Nb6PdHg [Pm-3] by LDA => volume of the conventional unit cell 136.2 Å³, number of formula units Z 1
BiSbTe3 [Pmn21] by rVV10 => unit-cell volume (Z = 4) 715.7 Å³
ordered GeSe0.5S0.5 [P21/m] by r2SCAN+rVV10 => volume of the unit cell (8 atoms) 201.7 Å³
Li2O [Fm-3m] by vdW-DF-cx => unit cell volume (12 atoms) 103.8 Å³
vysotskite (PdS) [P42/m] by r2SCAN => volume of the conventional unit cell 277.9 Å³, number of atoms in the cell 16, volume per atom 17.37 Å³
Ta12Os3Ir [I4/mmm] by PBEsol => cell volume 532.9 Å³, number of atoms in the cell 32
Sc3AsTe2 [R-3m] by r2SCAN+rVV10 => volume of the unit cell (hexagonal axes, Z = 3) 422.3 Å³
Ti2NbVN4 [C2/m] by PBEsol => unit cell volume (Z = 2) 150.7 Å³
SnGeSi4O12 [C2] by SevenNet-l3i5 (machine-learned potential) => unit cell volume (Z = 2) 510.8 Å³
RuNiRh [I4mm] by r2SCAN+rVV10 => unit-cell volume (6 atoms) 75.20 Å³, volume per atom 12.53 Å³
Y2ScN3 [C2/m] by r2SCAN => volume of the conventional unit cell 331.9 Å³, number of formula units Z 4
ordered Mg0.5Zn0.5Se [Fd-3m] by AM05 => volume of the unit cell (64 atoms) 1240 Å³, volume per atom 19.38 Å³
Y2Sc2BiTe3 [Cmmm] by r2SCAN => unit cell volume 449.5 Å³, number of formula units Z 2
MnCo2Al3 [Cmmm] by r2SCAN (remark: not the ground state) => unit cell volume (12 atoms) 146.9 Å³
TeO2Br2 [P4/mmm] by r2SCAN+D3(BJ) => cell volume (5 atoms) 119.1 Å³
AsTeSe [C2/m] by r2SCAN+rVV10 => cell volume (Z = 4) 338.9 Å³
Ti3Ge2N2 [P-3m1] by r2SCAN => unit cell volume 88.27 Å³, number of atoms in the cell 7
Cs2TlCl5 [I4mm] by r2SCAN => cell volume V (16 atoms) 591.8 Å³
Hf2S3O [P21] by PBE => unit-cell volume (12 atoms) 230.4 Å³, volume per atom 19.20 Å³
RbCd4As3 [C2/m] by PBEsol => cell volume (16 atoms) 423.9 Å³, volume per atom 26.50 Å³
Cu4HfTe4 [I-42m] by r2SCAN => conventional cell volume 443.3 Å³, number of atoms in the cell 18
NaLi2InP2 [P-3m1] by PBEsol+SOC => conventional cell volume 106.5 Å³, number of formula units Z 1
Mg3InGaO6 [R3m] by r2SCAN => volume of the unit cell (hexagonal axes) 387.4 Å³, number of formula units Z 3, volume per atom 11.74 Å³
Tl3NdPm2S6 [C2/m] by r2SCAN+rVV10 => unit-cell volume 656.6 Å³, number of atoms in the cell 24